We ran DFT-r2SCAN on the (11-20) surface of Sr2RhGa (R3m) (6.4 Å film) and found that its nearest-neighbor distance averaged over all atoms is 2.760 Å, its separation of the film's two opposite outermost atomic planes is 4.396 Å and its minimum distance between any two atoms is 2.363 Å. When the (100) surface plane of bismuth cobaltate (Pnma) (10.9-Å-thick slab) is calculated with DFT-HSE06, the nearest-neighbor distance averaged over all atoms is 1.961 Å, the separation of the film's two opposite outermost atomic planes is 10.03 Å and the minimum distance between any two atoms is 1.790 Å.